DFT results

| Crystal | Symmetry | System | Theory | Remark | Result |
|---|---|---|---|---|---|
| CdInSbTe | R3m | - | a photodiode's simulation (drift-diffusion, with HSE06's gap and AMSET on r²SCAN's bands) | - | bandwidth (BW) as a photodiode 38.08 GHz; bandwidth × quantum efficiency 38.08 GHz; photodiode saturation current density 7172.9 A/cm²; quantum efficiency η at λ = 470 nm 100 % |
| ordered Y₂In₁.₅Ga₀.₅Se | Pm | +2.4% axial strain along [010] at fixed cross-section | PET-OMat-S (machine-learned potential) | - | frequency of the lowest Γ-point optical mode (negative values denote imaginary frequencies) 57.18 cm⁻¹ |
| SrNb₄O₆ | P4/mmm | - | PBEsol+DMFT at 600 K | - | proportion of states on the magnetic ions at the poorer edge of the DMFT band gap, defined as 0 if the gap is absent or set by a broad band 0.00 % |
| Sr3NiZn3 | C2/m | - | r2SCAN meta-GGA | - | K0 31 GPa |
| Tl₂SiS₃ | P-1 | - | r²SCAN+rVV10 and r²SCAN | - | Fröhlich coupling constant α for electrons 2.15; polaron binding energy for electrons 42 meV; electron effective mass including polaronic renormalisation 0.80 m_e; mean energy of the longitudinal polar phonons 19 meV |
| Sc₃CNS | P-3m1 | - | r2SCAN meta-GGA | - | average net Bader charge per Sc atom 1.78 e; average net Bader charge per C atom -2.03 e; average net Bader charge per N atom -1.94 e; average net Bader charge per S atom -1.36 e |
| ScMn2Sn2 | I4/mmm | - | GGA-PBEsol | not the ground state | atomic volume 19 A^3/atom |
| Co₄Pt₅Ni | P4/mmm | external pressure of 1.5 GPa | GGA-PBEsol | - | average DOS within approximately ±0.2 eV of the Fermi level 1.112 states/eV per atom; spin polarization ratio near the Fermi energy -54.81 %; maximum local spin moment 1.855 μ_B |
| wurtzstannite Cu₂HgGeS₄ | - | temperature: 300, bands: hse06, carriers: holes, doping: 19 | r²SCAN's bands fitted to HSE06's (with spin-orbit coupling) | - | HSE06+SOC band gap of the bands used 1.18 eV |
| HfNb₂Mo | Immm | - | r2SCAN meta-GGA | - | computed Eg 0.0 eV |
| CuCo4GaSe8 | F-43m | at 600 K | r2SCAN meta-GGA | - | force from third-order IFCs as % of that from second-order IFCs at classical thermal displacements 21; percent of heat-carrying phonon scattering due to four-phonon processes 7; coherences' conductivity κC as a percentage of total lattice thermal conductivity 5 |
| LaAuAsH | P3m1 | - | WC | doubtful: the gap is so narrow that the bands may be inverted | direction-averaged hole mass mh (harmonic mean) 0.132 m_e |
| ScNiCr₂O₆ | R3 | - | LAK | not the ground state | computed Eg 0.0 eV |
| NaVO2F2 | P21 | - | r2SCAN meta-GGA | - | band gap pressure coefficient -19.9 meV/GPa; computed band gap volume deformation potential 0.94 eV; computed change in the smallest direct energy gap per unit volumetric strain 1.27 eV; bulk modulus of elasticity 47.3 GPa |
| Co₂ZnAl | Fm-3m | - | r2SCAN meta-GGA | - | reflectance (λ = 450 nm) 48 %; reflectance (λ = 550 nm) 53 %; reflectance (λ = 633 nm) 57 %; reflectance (λ = 650 nm) 57 % |
| La₄FeRu₃As₄O₄ | P-4m2 | - | r2SCAN meta-GGA | - | principal component of the electric field gradient at the iron site 1.54 ×10²¹ V/m²; electric field gradient asymmetry η at the iron nucleus 0.00 |
| body-centered cubic K(100) on a cubic KMgF₃(100) substrate | - | - | r²SCAN+rVV10 | this method failed a lab check: work of separation | work of separation 0.267 J m-2 |
| Mn4Rh8Ga3Ge | R-3m | - | r2SCAN meta-GGA | - | per-atom electron population of the occupied Ga(4p) states 2.3; gallium 4p band centre (filled states only, Fermi level at zero) -3.74 eV; per-atom electron population of the occupied Ge(4s) states 1.4; germanium 4s band centre (filled states only, Fermi level at zero) -9.80 eV; per-atom electron population of the occupied Ge(4p) states 2.8; germanium 4p band centre (filled states only, Fermi level at zero) -4.55 eV |
| LaCoSn₂Bi | P4/mmm | - | r²SCAN+rVV10 | - | unscreened plasma energy of the conduction electrons 3.92 eV; lowest plasmon energy 13.73 eV; LSPR quality factor −ε′/ε″ (λ = 633 nm) 0.10; solar absorptance αs (opaque) 41 %; luminous transmittance of a 10 nm thick film 19 %; bandwidth of hyperbolic dispersion 0.00 eV |
| La₂Ir₂Cu | Immm | - | r2SCAN meta-GGA | - | electron-phonon coupling parameter λep 0.65; relative contribution of the three lowest phonon branches to λ 52 %; superconducting transition temperature 1.6 K; Tc^aniso 1.8 K; McMillan Tc 1.8 K; superconducting transition temperature from the Allen–Dynes formula 1.9 K |
| Mn(H₂PO₄)₂·2H₂O | P2₁/c | - | r²SCAN+U+rVV10 | - | constant-volume specific heat (Cv, 298 K) 0.903 kJ/(kg K) |
| Mo(110)/zircon-type ZrSiO₄(101) interface | - | - | r²SCAN+rVV10 with HSE06 band edges | - | n-SBH 2.23 eV |
| BiSn5Se6 | C2/m | - | r²SCAN+rVV10 | - | Sn–Se nearest-neighbor distance 2.96 Å; Bi–Se nearest-neighbor distance 2.98 Å |
| KTlSiF₆ | P312 | - | r2SCAN meta-GGA | - | distance to the convex hull 66 meV atom⁻¹; atomization energy per atom 4.51 eV atom⁻¹; D_calc 4.00 g/cm3; heat of formation with spin-orbit effects included -3.056 eV atom⁻¹ |